Within r²SCAN0, Ba2Cu3O4Cl2 in I4/mmm is found to have a characteristic Debye temperature Θ of 313 K.